Calculated properties

Cr4CH2 [Pbam]
functional: r2SCAN
largest site-resolved magnetic moment: 2.14 μ_B
μ_0M_s: 0.00 T
magnitude of the spin polarization at the Fermi level: 0.00 %
energy of the lowest non-ferromagnetic order relative to the ferromagnetic state: -90 meV per magnetic atom

La3RhPd [P-1]
functional: r2SCAN
EFG tensor eigenvalue V_zz for Rh: -17.6 ×10²¹ V/m²
EFG asymmetry parameter η at the Rh site: 0.58
EFG tensor eigenvalue V_zz for Pd: 10.9 ×10²¹ V/m²
EFG asymmetry parameter η at the Pd site: 0.79
magnitude of the Pd quadrupole coupling constant: 174 MHz
Pd NQR frequency ν_NQR (highest line): 47.5 MHz